DFT results

crystal	space group	method	result
La2GaGe	Amm2	r2SCAN	absorptive part of the interband relative permittivity at 0.5 eV 13; absorptive part of the interband relative permittivity at 0.75 eV 12; absorptive part of the interband relative permittivity at 1 eV 18; absorptive part of the interband relative permittivity at 1.25 eV 21; absorptive part of the interband relative permittivity at 1.5 eV 17; absorptive part of the interband relative permittivity at 2 eV 18
KAu3Si2	C2/m	r2SCAN	absorptive part of the interband relative permittivity at 3 eV 13; absorptive part of the interband relative permittivity at 5 eV 6.6
ErIr3B2	P6/mmm	r2SCAN	absorptive part of the interband relative permittivity at 3 eV 18; absorptive part of the interband relative permittivity at 5 eV 9.7
Sr2Pd15Au2	R-3m	r2SCAN	absorptive part of the interband relative permittivity at 3 eV 11; absorptive part of the interband relative permittivity at 5 eV 4.9
BiCoSe2	R-3m	r2SCAN	absorptive part of the interband relative permittivity at 3 eV 12; absorptive part of the interband relative permittivity at 5 eV 4.6
CaPd2Ga	P63/mmc	r2SCAN	absorptive part of the interband relative permittivity at 3 eV 5.5; absorptive part of the interband relative permittivity at 5 eV 4.2
Gd5Mg3	P4/mmm	r2SCAN	absorptive part of the interband relative permittivity at 0.5 eV 45; absorptive part of the interband relative permittivity at 0.75 eV 32; absorptive part of the interband relative permittivity at 1 eV 23; absorptive part of the interband relative permittivity at 1.25 eV 24; absorptive part of the interband relative permittivity at 1.5 eV 20; absorptive part of the interband relative permittivity at 2 eV 18
Y3Ru2Zn3	Cmcm	r2SCAN	absorptive part of the interband relative permittivity at 0.5 eV 57; absorptive part of the interband relative permittivity at 0.75 eV 45; absorptive part of the interband relative permittivity at 1 eV 37; absorptive part of the interband relative permittivity at 1.25 eV 29; absorptive part of the interband relative permittivity at 1.5 eV 26; absorptive part of the interband relative permittivity at 2 eV 23
CaAu2Ge	Cmcm	r2SCAN	absorptive part of the interband relative permittivity at 0.5 eV 34; absorptive part of the interband relative permittivity at 0.75 eV 38; absorptive part of the interband relative permittivity at 1 eV 42; absorptive part of the interband relative permittivity at 1.25 eV 29; absorptive part of the interband relative permittivity at 1.5 eV 19; absorptive part of the interband relative permittivity at 2 eV 14
Sr2SnGe2	P4/mbm	r2SCAN	absorptive part of the interband relative permittivity at 0.5 eV 48; absorptive part of the interband relative permittivity at 0.75 eV 25; absorptive part of the interband relative permittivity at 1 eV 16; absorptive part of the interband relative permittivity at 1.25 eV 16; absorptive part of the interband relative permittivity at 1.5 eV 22; absorptive part of the interband relative permittivity at 2 eV 20
Cu3Zn	P63/mmc	r2SCAN	absorptive part of the interband relative permittivity at 3 eV 5.9; absorptive part of the interband relative permittivity at 5 eV 6.5
Mg13Ir	C2/m	r2SCAN	absorptive part of the interband relative permittivity at 0.5 eV 86; absorptive part of the interband relative permittivity at 0.75 eV 73; absorptive part of the interband relative permittivity at 1 eV 74; absorptive part of the interband relative permittivity at 1.25 eV 58; absorptive part of the interband relative permittivity at 1.5 eV 39; absorptive part of the interband relative permittivity at 2 eV 21
Zr3Zn4Al2	C2/m	r2SCAN	absorptive part of the interband relative permittivity at 0.5 eV 24; absorptive part of the interband relative permittivity at 0.75 eV 25; absorptive part of the interband relative permittivity at 1 eV 26; absorptive part of the interband relative permittivity at 1.25 eV 23; absorptive part of the interband relative permittivity at 1.5 eV 20; absorptive part of the interband relative permittivity at 2 eV 17
ScZrCSe	P63mc	r2SCAN	absorptive part of the interband relative permittivity at 3 eV 10; absorptive part of the interband relative permittivity at 5 eV 9.7
Lu2Fe2O7	Fd-3m	r²SCAN+U	absorptive part of the interband relative permittivity at 3 eV 3.5; absorptive part of the interband relative permittivity at 5 eV 3.2
ZrNb2N	P4/nmm	r2SCAN	absorptive part of the interband relative permittivity at 3 eV 11; absorptive part of the interband relative permittivity at 5 eV 11